DFT results

r2SCAN+rVV10 predicts that C6H12N2O4Pd (P-1) has an energy spacing of the two uppermost valence bands of 0.00 eV.

HSE06 gives the complex formed by substitutional arsenic on the silicon site and substitutional beryllium on the silicon site in 4H-silicon carbide (remark: shallow levels aren't counted) a q_max (most positive stable charge) of 0 e and a lower limit of the stable charge-state range of -1 e.